Calculated properties

With r²SCAN, we obtain for MoH in Fm-3m a volume of 8.8 Å³ per atom.
With r²SCAN, we obtain for Sr2Ge in Fm-3m a density of 3.68 g/cm³, an energy above competing phases of 7 meV/atom and a cohesive energy of 3.13 eV/atom.
With r²SCAN, of the electrons alone, we obtain for LiBr3·2H2O in No. 1 a birefringence of 0.604 and a refractive index of 1.771.
Calculations on Zn2HgSeTe2 in I-4m2 with PET-OMAD-S (machine-learned potential) yield a volume of 28.1 Å³ per atom.
Experiment gives SrF2 (Fm-3m) a Poisson's ratio of 0.29, a longitudinal speed of sound of 5.21 km/s (fluorite, polycrystal), a transverse speed of sound of 2.852 km/s (260 K, Hill average of single-crystal elastic constants) and a Debye temperature of 372.8 K (fluorite, 300 K, from elastic constants, Hill average of single-crystal constants, ultrasonic pulse). Calculations on cubic SrF2 in No. 225 with GGA-PBEsol yield a Poisson's ratio (Hill average) of 0.295, a longitudinal speed of sound in a polycrystal of 5.223 km/s, a transverse speed of sound in a polycrystal of 2.817 km/s and an elastic Debye temperature of 372.3 K.
With r²SCAN+D4, we obtain for SbC2H2I3 in No. 166 a volume of 27.1 Å³ per atom.
Calculations on Sr4Ni3O9 in P-6 with r²SCAN yield a theoretical band gap of 0.81 eV.
With r²SCAN, we obtain for Li3Ni2SbO6 in No. 12 a net moment of 0.00 μB per atom.
With r²SCAN, we obtain for KNa2P in Fm-3m a volume of 23.1 Å³ per atom.
When GaO(OH) (α, orthorhombic, Pnma) is measured, the optical gap is 5.27 eV (direct allowed, sol-gel film on quartz annealed at 300 C, UV-VIS absorption). Calculations on beta-GaO(OH) with DD-r²SCANH with spin-orbit coupling yield a theoretical band gap of 6.63 eV.
Calculations on Sc3GaO6 (scandium gallium oxide) in No. 146 (-3% biaxial strain in the (11-20) plane) with PBEsol0 yield a theoretical band gap of 6.79 eV.
With GGA-PBEsol, we obtain for InGa3P4 (indium gallium phosphide) in No. 115 a lattice constant a of 3.915 Å, a lattice constant c of 11.14 Å, a density of 4.357 g/cm³ and a mean distance to the nearest neighbour of 2.384 Å.
With r²SCAN, we obtain for the Ba-Tl compound BaTl6 in No. 166 a density of 9.97 g/cm³, an energy above competing phases of 65 meV/atom, a cohesive energy of 2.24 eV/atom and a states at Fermi level of 0.66 per eV per atom.
With MS2, we obtain for SiSn in No. 187 (+0.75% biaxial strain in the (0001) plane) a theoretical smallest direct gap of 0.479 eV.
With phonons alone in r²SCAN, at 300 K, we obtain for the Pr-Pd-Al compound PrPd2Al3 in No. 191 a mean free path of electrons at 300 K in r2SCAN of 9.3 nm.
With GGA-PBEsol, we obtain for LiISe3 in P63 a volume of 38.9 Å³ per atom.